Simulation summary

With r²SCAN, we obtain for melt-quenched amorphous Al₂O₃-doped SiO₂ (3.1 mol% Al₂O₃) (remark: a learned potential made the glass) a computed gap with tail states of 5.138 eV.
With r²SCAN, we obtain for melt-quenched amorphous Al₂O₃-SiO₂-Y₂O₃ (40 mol% SiO₂ and 20 mol% Y₂O₃, balance Al₂O₃) (remark: a learned potential made the glass) a computed gap with tail states of 4.505 eV.